We ran r²SCAN on gold tin antimonide (Au4SnSb2) (C2/c, No. 15) and found that its mean Bader charge (Au) is -0.40 e, its mean Bader charge (Sn) is 0.79 e and its mean Bader charge (Sb) is 0.40 e.
We ran r2SCAN+rVV10 on ordered TlI0.5Br1.5 (Ibam, No. 72) and found that its mean Bader charge (Tl) is 0.69 e, its mean Bader charge (I) is 0.15 e and its mean Bader charge (Br) is -0.51 e.
When cobalt arsenide (Co2As) (Amm2, No. 38) is calculated with r²SCAN, the mean Bader charge (Co) is 0.22 e and the mean Bader charge (As) is -0.45 e.
When Sc2ZrIn3 intermetallic (P4/mmm, No. 123) is calculated with r²SCAN, the mean Bader charge (Sc) is 1.24 e, the mean Bader charge (Zr) is 0.88 e and the mean Bader charge (In) is -1.12 e.
We ran r2SCAN+rVV10 on C6H5O3PSn (Cc, No. 9) and found that its mean Bader charge (Sn) is 1.49 e, its mean Bader charge (H) is 0.06 e, its mean Bader charge (C) is -0.15 e, its mean Bader charge (P) is 3.69 e and its mean Bader charge (O) is -1.52 e.
When VWCr2 intermetallic (P4/mmm, No. 123) is calculated with r²SCAN, the mean Bader charge (V) is 0.68 e, the mean Bader charge (W) is -0.63 e and the mean Bader charge (Cr) is -0.03 e.
We ran r²SCAN on Sr2Sc4As3O2 (I4/mmm, No. 139) and found that its mean Bader charge (Sr) is 1.37 e, its mean Bader charge (Sc) is 1.58 e, its mean Bader charge (As) is -2.02 e and its mean Bader charge (O) is -1.49 e.
When TlSr2IO6 (R3) is calculated with r²SCAN, the mean Bader charge (Tl) is 0.74 e, the mean Bader charge (Sr) is 1.65 e, the mean Bader charge (I) is 3.58 e and the mean Bader charge (O) is -1.27 e.
When hafnium titanium aluminum nitride (Hf2Ti4Al3N3) (C2/c, No. 15) is calculated with r²SCAN, the mean Bader charge (Hf) is 1.48 e, the mean Bader charge (Ti) is 1.36 e, the mean Bader charge (Al) is -0.89 e and the mean Bader charge (N) is -1.91 e.
We ran r²SCAN on BaLa2In2 (P4/mbm) and found that its mean Bader charge (Ba) is 1.03 e, its mean Bader charge (La) is 1.00 e and its mean Bader charge (In) is -1.51 e.
We ran r²SCAN on ordered CuIn0.5Al0.5Se2 (I-4, No. 82) and found that its mean Bader charge (Cu) is 0.42 e, its mean Bader charge (In) is 1.12 e, its mean Bader charge (Al) is 2.20 e and its mean Bader charge (Se) is -1.04 e.
We ran r²SCAN on KBi3O4Cl2 (Amm2, No. 38) and found that its mean Bader charge (K) is 0.84 e, its mean Bader charge (Bi) is 1.89 e, its mean Bader charge (O) is -1.23 e and its mean Bader charge (Cl) is -0.79 e.
We ran r2SCAN+rVV10 on SbNS2Cl6 (Immm, No. 71) and found that its mean Bader charge (Sb) is 2.36 e, its mean Bader charge (N) is -1.54 e, its mean Bader charge (S) is 1.16 e and its mean Bader charge (Cl) is -0.52 e.
When ZrInAl intermetallic (I41/amd, No. 141) is calculated with r²SCAN, the mean Bader charge (Zr) is 1.00 e, the mean Bader charge (In) is -0.76 e and the mean Bader charge (Al) is -0.24 e.
We ran r²SCAN on NbPdZn intermetallic (Cmcm, No. 63) and found that its mean Bader charge (Nb) is 0.56 e, its mean Bader charge (Pd) is -0.75 e and its mean Bader charge (Zn) is 0.19 e.
We ran r²SCAN on SrAu4Zn2 intermetallic (I4/mmm, No. 139) and found that its mean Bader charge (Sr) is 1.44 e, its mean Bader charge (Au) is -0.60 e and its mean Bader charge (Zn) is 0.48 e.